| Formula | Symmetry | Theory | Unit cell volume (Z = 4) [Å³] |
|---|---|---|---|
| monoclinic BaMo3O10 | No. 14 | r²SCAN | 776.7 |